Crystal; Space group; Theory; Remark; Result
Ba3Ag2; R-3; r²SCAN; -; magnetic moment 0.26 μB per formula unit
cubic intermetallic CaGa₃; #221; r²SCAN; -; magnetic moment 0.00 μB per formula unit
orthorhombic intermetallic NpNiSn; #62; r²SCAN; -; total magnetic moment 0.00 μB/formula unit
cubic sodium lithium iron hydride (Na₂LiFeH₆); #225; r²SCAN; another spin order may be lower; magnetic moment 1.0 μB/formula unit
CsCl-type CoFe; -; GGA-PBEsol; -; net magnetic moment 4.47 μB/formula unit
Nb5CrMn4; P4/mmm; r²SCAN; -; magnetic moment per formula unit 0.83 μB
tetragonal intermetallic MnCuNi₂Al₄; #123; HISS; another spin order may be lower; magnetic moment 3.40 μB/formula unit
LiRhBi; F-43m; r²SCAN; -; magnetic moment 0.00 μB/formula unit
triclinic Cu₂SnSiF₁₂; #2; HSE; "doubtful: two programs disagree under PBEsol; another spin order may be lower"; net magnetic moment 2.00 μB/formula unit
orthorhombic ZnGa₂GeN₄; #31; r²SCAN+rVV10; -; total spin moment per formula unit 0.00 μB
rhombohedral MnAsO₃; #160; GGA-PBEsol; another spin order may be lower; net magnetisation per formula unit 4.0 μB
CaMn4O8; P21/c; HSE; -; magnetic moment 0.00 μB per formula unit
rhombohedral In(OH)₃ (indium trihydroxide); #161; r²SCAN; -; magnetic moment per formula unit 0.00 μB
cubic intermetallic FeIn; #221; mTASK; another spin order may be lower; total magnetic moment per formula unit 2.64 μB
orthorhombic titanium iron silicide (TiFeSi₂); #71; r²SCAN; -; magnetic moment 0.00 μB per formula unit
orthorhombic OsF₂I₂; #65; vdW-DF2; -; net moment per formula unit 0.00 μB